DFT results

RbKSiTe3 (P-1); r2SCAN+rVV10; electrons per atom (filled shells, Rb 4p) 6.0; band centre from the valence band top (filled shells, Rb 4p) -10.74 eV; electrons per atom (filled shells, K 3p) 6.0; band centre from the valence band top (filled shells, K 3p) -13.58 eV; electrons per atom (filled shells, Si 3p) 2.5; electrons per atom (filled shells, Te 5s) 1.8